DFT results

| formula | symmetry | functional | remark | result |
|---|---|---|---|---|
| K2FeIO6 | Fm-3m | r2SCAN | - | average spin moment per Fe atom including induced moments 4.88 Bohr magnetons |
| DyMn4Al8 | I4/mmm | r2SCAN | With all its spins parallel, the crystal lies 23 meV per spin above this order in r2SCAN, which is far less than in the model. So its spins don't follow the model, and none of these values can be relied on | average spin moment per Mn atom including induced moments 2.53 Bohr magnetons |
| B6Fe2Y5 | R-3m | r2SCAN | - | average spin moment per Fe atom including induced moments 0.97 Bohr magnetons |
| Cu3Ir4O12 | Im-3 | r2SCAN | - | average spin moment per Cu atom including induced moments 0.73 Bohr magnetons; average spin moment per Ir atom including induced moments 1.27 Bohr magnetons |
| MnHfSb2O8 | Cmmm | r²SCAN+U | - | average spin moment per Mn atom including induced moments 5 Bohr magnetons |
| PbCrO3 | Pm-3m | r2SCAN | - | average spin moment per Cr atom including induced moments 2 Bohr magnetons |
| Cr2VSe4 | C2/m | r2SCAN | - | average spin moment per Cr atom including induced moments 2.86 Bohr magnetons; average spin moment per V atom including induced moments 2.59 Bohr magnetons |
| Cl4Rb2V | I4/mmm | r²SCAN+U+rVV10 | - | average spin moment per V atom including induced moments 3 Bohr magnetons |
| pyrochlore Ir2O7Y2 | - | r2SCAN | - | average spin moment per Ir atom including induced moments 0.99 Bohr magnetons |
| F11MnNaPb2 | C2/m | r²SCAN+U | - | average spin moment per Mn atom including induced moments 5 Bohr magnetons |
| T′-CuO4Sm2 | - | r2SCAN | - | average spin moment per Cu atom including induced moments 0.59 Bohr magnetons |